DFT results

We ran DFT-PBEsol on a Br substitutional on F in Ag1 Ca1 F4 [I4/mcm] (substituted fraction x = 1/16) (remark: doubtful: it relaxed to a cell whose proportions differ from the given one's by over 8%) and found that its energy of substitution is 2.56 eV.